First-principles data

Within r2SCAN, orthorhombic Mg3InGa7 (space group Cmcm) is found to have an absorption cross section per unit volume of a small sphere in water from 400 to 700 nm of 6.7 μm²/μm³ and an absorption cross section per unit volume of a small sphere in water from 700 to 1350 nm of 2.3 μm²/μm³.
Within r2SCAN+rVV10, a-Te-Ge-Ga (14 at.% Ge and 8 at.% Ga, balance Te) (remark: a learned potential made the glass) is found to have an isochoric specific heat capacity from harmonic phonons at 100 K of 0.175 J/g·K, an isochoric specific heat capacity from harmonic phonons at 150 K of 0.195 J/g·K, an isochoric specific heat capacity from harmonic phonons at 200 K of 0.204 J/g·K, an isochoric specific heat capacity from harmonic phonons at 250 K of 0.208 J/g·K, an isochoric specific heat capacity from harmonic phonons at 300 K of 0.210 J/g·K and an isochoric specific heat capacity from harmonic phonons at 400 K of 0.213 J/g·K.
a-Al44.4O33.3N22.2 was studied in r2SCAN+rVV10 (remark: a learned potential made the glass; this method failed its lab check; its conductivities tend to be low), where its thermal conductivity at 100 K from Allen-Feldman theory equals 0.574 W m⁻¹ K⁻¹, its thermal conductivity at 150 K from Allen-Feldman theory equals 0.934 W m⁻¹ K⁻¹, its thermal conductivity at 200 K from Allen-Feldman theory equals 1.21 W m⁻¹ K⁻¹, its thermal conductivity at 250 K from Allen-Feldman theory equals 1.42 W m⁻¹ K⁻¹, its thermal conductivity at 400 K from Allen-Feldman theory equals 1.76 W m⁻¹ K⁻¹ and its thermal conductivity at 500 K from Allen-Feldman theory equals 1.87 W m⁻¹ K⁻¹.
Within r2SCAN with spin–orbit coupling, electrons in the conduction band of orthorhombic SrYCuSe3 (space group Cmcm) is found to have a thermoelectric power at 900 K and a carrier density of 1e+18 cm⁻³ of -593 uV/K, a thermoelectric power at 900 K and a carrier density of 1e+19 cm⁻³ of -396 uV/K, a thermoelectric power at 900 K and a carrier density of 1e+20 cm⁻³ of -207 uV/K and a thermoelectric power at 900 K and a carrier density of 1e+21 cm⁻³ of -69 uV/K.
Within r2SCAN, monoclinic Ga4Al2AsSb5 (space group C2) (+1% biaxial strain in the (001) plane, other dimensions held) is found to have an electron effective mass m* of 0.05 m₀.
Within PBEsol, rhombohedral Cu3Ag3In2 (space group R-3m) (+3% biaxial strain in the (10-10) plane) is found to have a V/N of 16.1 Å3/atom.
triclinic Ga5SnP2As2Sb2 (space group P1) (close pair) was studied in PBEsol (remark: doubtful), where its energy change ΔE on forming the pair from isolated defects equals -0.115 eV.
tetragonal MgVRh (space group P4/nmm) was studied in r2SCAN, where its reflectivity (450 nm) equals 58 %, its reflectivity (550 nm) equals 61 %, its reflectivity (633 nm) equals 66 % and its reflectivity (650 nm) equals 67 %.